Simulation summary

At the SevenNet-l3i5+D3(BJ) (machine-learned potential) level, H2 Rb2 S1 in No. 15 shows a lowest optical-branch frequency at the BZ center (negative for an imaginary mode) of -189.3 cm^-1.

At the DFT-r2SCAN level, ussingite (Na2AlSi3O8(OH)) shows an EFG Vzz (Al) of -0.81 ×10²¹ V/m², an asymmetry parameter of the electric field gradient at Al of 0.80, an absolute value of the nuclear quadrupole coupling constant of aluminum of 2.88 MHz, a highest-frequency Al NQR line of 0.787 MHz, an EFG Vzz (H) of 1.67 ×10²¹ V/m² and an asymmetry parameter of the electric field gradient at H of 0.09.

At the DFT-HSE06 level, SrCuF4 in I4/mcm shows a calculated direct gap Eg^dir of 5.63 eV.

At the DFT-r2SCAN level, N substituting for C at the TiC(111)/4H-SiC(000-1) interface (sheet concentration of 3.05×10¹⁴ atoms/cm²) (remark: the cell has a built-in field; a lone dopant may differ; an idealized interface; this method failed its lab check on Si and Ge) shows a Schottky barrier height for electrons of 0.45 eV and a hole barrier height of 2.15 eV.

At the r2SCAN + SOC level, conduction-band electrons in As2 Rh1 in No. 14 (remark: The undoped crystal's own electrons and holes change the coefficient by 10 μV/K or more up to 10¹⁹ per cm³ at 600 K and up to 10²⁰ at 900 K, and the second set's often at heavier doping and lower temperature too. Those values, of which some even have their sign reversed, hang on the gap, and on giving electrons and holes the same relaxation time. r2SCAN usually makes a gap too narrow. HSE06 gives these bands a gap of 0.68 eV) shows a Seebeck coefficient at 300 K and a carrier concentration of 1e+18 cm⁻³ of -486 μV/K, a Seebeck coefficient at 300 K and a carrier concentration of 1e+19 cm⁻³ of -303 μV/K, a Seebeck coefficient at 300 K and a carrier concentration of 1e+20 cm⁻³ of -186 μV/K and a Seebeck coefficient at 300 K and a carrier concentration of 1e+21 cm⁻³ of -107 μV/K.

At the rSCAN level, Nb1 S3 Sr1 in No. 221 shows a cell volume per atom of 22.5 Å3/atom.

According to DFT-PBEsol, Fe14AlPb in Cmmm has a vL (polycrystal) of 5.543 km s⁻¹, an isotropic aggregate VS of 2.925 km s⁻¹ and an elastic Debye temperature θD of 427.5 K.

At the DFT-HSE06 level, roquesite (CuInS2) (+3% isotropic strain within the (001) plane) shows a lowest optical-branch frequency at the BZ center (negative for an imaginary mode) of 69.76 cm^-1.

According to MACE-MPA-0 (machine-learned potential), Hf1 Mn4 W1 in No. 164 has an E_f of -0.21 eV per atom.

At the HSE06+BSE level, naphthalene (C10H8) (under 0.5 GPa) shows a ground-state direct-exciton binding energy of 1.249 eV, a lowest dipole-allowed exciton energy of 3.191 eV and a 589 nm refractive index with excitonic contributions included of 1.997.

According to DFT-HSE06, Au4 Pd3 Ti2 in No. 12 has a cell volume per atom of 15.9 Å3/atom.

According to r2SCAN+rVV10, Bi23 Mn1 Pb2 S3 Se18 Te1 Th1 in No. 1 (remark: the magnetic order is undecided) has a total magnetic moment per atom of 0.10 μB/atom.

At the DFT-r2SCAN level, Mg1 O6 Te1 Ti1 in No. 149 shows a Voigt–Reuss–Hill shear modulus of 67.25 GPa, a modulus of elasticity (Hill average) of 172.1 GPa, a single-crystal elastic constant C11 of 290.4 GPa, a single-crystal elastic constant C12 of 132.2 GPa and a single-crystal elastic constant C13 of 60.27 GPa.

At the PET-MAD-S 1.6 (machine-learned potential) level, Pt2CuAl in Fm-3m shows a cell volume per atom of 13.8 Å3/atom.

At the vdW-DF2 level, Br4 Si1 in No. 121 (under 4 GPa) shows a lowest optical-branch frequency at the BZ center (negative for an imaginary mode) of 71.90 cm^-1.

According to r2SCAN+rVV10 shifted to the HSE06 gap, NiSc6Br10 in P-1 has a calculated blueshift of the absorption onset from the bandgap of 0.10 eV, an E_onset (direct absorption, α = 10/μm) of 1.37 eV, an α at 589 nm (direct transitions only) of 5.3 per μm and an ideal solar cell efficiency for a 0.5 μm thick absorber with direct absorption only of 29.5 %.

According to DFT-r2SCAN, Pt2 Y2 Zn15 in No. 166 has an average volume of yttrium atoms by Bader partitioning of 16.1 Å^3, an average volume of platinum atoms by Bader partitioning of 21.1 Å^3 and an average volume of zinc atoms by Bader partitioning of 14.7 Å^3.

At the PBEsol+DMFT level, ScPd4ZnGa2 in P4/mmm (P4/mmm order with 67% unlike pairs) shows a maximum dynamically screened moment of a d shell in the paramagnetic state of 0.007 μ_B, a maximum equal-time d-shell moment of 0.692 μ_B and a quasiparticle mass renormalization of 1.010.

At the r2SCAN+rVV10 level, the cubic SrO(100)/tetragonal Sr4As2O(001) interface shows a W_sep of 0.547 J/m², a minimum distance across the interface d_min of 2.52 angstrom and an interface dipole (ID) of -1.26 eV.

At the DFT (LDA) level, Cs substituting for Ba in Ba4Sb3 in I-43d (1 in 16) (remark: doubtful: it includes the strain energy of another functional's geometry) shows a ΔE_sub of 1.93 eV.

At the PET-OMAD-S (machine-learned potential) level, As1 In2 Sb1 in No. 122 shows a cell volume per atom of 31.3 Å3/atom.

According to DFT-r2SCAN, O6 Rb5 Tc2 in No. 15 has a total magnetic moment per atom of 0.08 μB/atom.

According to r2SCAN+rVV10, Fm-3m LiCl(100) on P42/mmc PtS(110), fit 3 has a W_sep of 0.428 J/m², a minimum distance across the interface d_min of 2.40 angstrom and an interface dipole (ID) of -1.48 eV.

According to DFT-HSE06, Al2 Bi1 Te4 in No. 87 has a calculated band gap of 1.19 eV.